First-principles data

r2SCAN predicts that LuB₃O₆ [Pca2₁, orthorhombic] has a unit cell volume of 333.2 Å³ and a number of atoms in the cell of 40. r2SCAN+D3(BJ)-ATM gives HgRh₂O₄ (mercury rhodium oxide) [Fd3̄m, cubic] a unit cell volume (Z = 8) of 693.1 Å³.